Compound; Symmetry; Theory; Net magnetic moment [μB per formula unit]
copper iron gallium oxide (Cu5FeGa6O13); P-6m2, hexagonal; r2SCAN+U; 0.00